Within HSE, Al2SeO6 (P42/mnm, No. 136) is found to have a unit cell volume (Z = 2) of 158.6 Å³ and a volume per atom of 8.810 Å³.
Within PET-OMAD-S (machine-learned potential), HfRhPdSn (F-43m) is found to have a unit cell volume of 270.5 Å³ and a number of atoms in the cell of 16.
Ca5Ga2N4 (Cmce) was studied in r²SCAN, where its unit cell volume (Z = 4) equals 766.2 Å³.
Na2Te4O9 (P-1, No. 2) was studied in r²SCAN, where its unit cell volume (30 atoms) equals 466.5 Å³ and its volume per atom equals 15.55 Å³.
Within GGA-PBE, SiZrCN (P4/mmm, No. 123) is found to have a unit cell volume (4 atoms) of 44.97 Å³ and a volume per atom of 11.24 Å³.
Within r²SCAN, Zn6Ru2Cd3Ca (R3m, No. 160) is found to have a unit cell volume (hexagonal axes) of 598.5 Å³, a number of atoms in the cell of 36 and a volume per atom of 16.63 Å³.
TiLi2F6 (P42/mnm, No. 136) was studied in PET-MAD-S 1.6 (machine-learned potential), where its unit cell volume (18 atoms) equals 189.4 Å³.
KRbCs2F4 (P2/m, No. 10) was studied in PET-MAD-S 1.6+D3(BJ) (machine-learned potential), where its unit cell volume equals 186.2 Å³ and its number of atoms in the cell equals 8.
Within GGA-PBEsol, Na3SiH7 (P4/mbm, No. 127) is found to have a unit cell volume of 223.4 Å³, a number of atoms in the cell of 22 and a volume per atom of 10.16 Å³.
Ta2SrO6 (P4/mmm, No. 123) was studied in r²SCAN, where its unit cell volume equals 123.2 Å³ and its number of formula units Z equals 1.
Within GGA-PBEsol, Al2MgSe2S2 (C2, No. 5) is found to have a unit cell volume (14 atoms) of 322.9 Å³ and a volume per atom of 23.06 Å³.
Within GGA-PBEsol, AlB3As4 (P-43m, No. 215) is found to have a unit cell volume of 127.0 Å³, a number of formula units Z of 1 and a volume per atom of 15.87 Å³.
Ni11B8 (Pbam, No. 55) was studied in r²SCAN, where its unit cell volume (38 atoms) equals 316.9 Å³ and its volume per atom equals 8.340 Å³.
BiSc2Se (R-3m, No. 166) was studied in r²SCAN, where its unit cell volume (hexagonal axes, 12 atoms) equals 282.6 Å³ and its volume per atom equals 23.55 Å³.
Within r²SCAN, Bi2GeO5 (Cmc21, No. 36) is found to have a unit cell volume of 468.8 Å³ and a number of atoms in the cell of 32.
BiBO3 (R-3c, No. 167) was studied in r²SCAN, where its unit cell volume (hexagonal axes, 30 atoms) equals 391.2 Å³.
Within HSE, Mg2PtO4 (Cmmm) is found to have a unit cell volume of 154.4 Å³, a number of formula units Z of 2 and a volume per atom of 11.03 Å³.
InGaBAl3P6 (Cm, No. 8) was studied in GGA-PBEsol, where its unit cell volume (24 atoms) equals 467.0 Å³.
Within r²SCAN, Cu3Th2 (Cmcm, No. 63) is found to have a unit cell volume of 413.2 Å³, a number of atoms in the cell of 20 and a volume per atom of 20.66 Å³.
Within r²SCAN, Pd2LuSb (Fm-3m, No. 225) is found to have a unit cell volume (16 atoms) of 300.0 Å³.
Within GGA-PBEsol, LaPb2PO6 (Fm-3m, No. 225) is found to have a unit cell volume (Z = 4) of 527.2 Å³.
B4 MgO was studied in r2SCAN+U, where its unit cell volume equals 47.16 Å³, its number of atoms in the cell equals 4 and its volume per atom equals 11.79 Å³.
HgBa2Se3 (Pnma, No. 62) was studied in r2SCAN+rVV10, where its unit cell volume (Z = 4) equals 747.1 Å³.
MnIrZrMg (F-43m, No. 216) was studied in PET-OMat-S (machine-learned potential), where its unit cell volume (Z = 4) equals 268.9 Å³.
Mg2CuInSe4 (I-42m) was studied in GGA-PBEsol, where its unit cell volume equals 401.5 Å³, its number of formula units Z equals 2 and its volume per atom equals 25.09 Å³.
PbLi2Si (P63/mmc, No. 194) was studied in r²SCAN, where its unit cell volume (Z = 2) equals 178.5 Å³.
Within GGA-PBE, SnSeO5 (Pnma) is found to have a unit cell volume (Z = 4) of 475.2 Å³ and a volume per atom of 16.97 Å³.
Within PET-MAD-S 1.6 (machine-learned potential), LaIrAs2 (R-3m) is found to have a unit cell volume (hexagonal axes, 12 atoms) of 246.4 Å³.
Within revPBE, Y3GaN4 (P-43m, No. 215) is found to have a unit cell volume (8 atoms) of 136.0 Å³.
Re2Pd3 (R-3m) was studied in r²SCAN, where its unit cell volume (hexagonal axes, 15 atoms) equals 219.6 Å³.
Within DFT-LDA, hexagonal PbPt is found to have a unit cell volume (Z = 2) of 85.68 Å³.
Within r²SCAN, CsCdP (Cmcm) is found to have a unit cell volume (12 atoms) of 454.1 Å³.